Simulation summary

According to r2SCAN, Pr3RuO7 (#38) has a nearest neighbours (Ru–O) of 1.92 Å and a nearest neighbours (Pr–O) of 2.30 Å.
At the r2SCAN level, TiTa3Mo4 (#123) shows a nearest neighbours (Ta–Mo) of 2.77 Å and a nearest neighbours (Ti–Mo) of 2.77 Å.
At the r2SCAN level, Sc5NiGa2 (#55) shows a nearest neighbours (Sc–Ni) of 2.57 Å and a nearest neighbours (Sc–Ga) of 2.82 Å.
At the r2SCAN level, Li4PaU3S8 (#166) shows a nearest neighbours (Li–S) of 2.71 Å, a nearest neighbours (Pa–S) of 2.77 Å and a nearest neighbours (U–S) of 2.79 Å.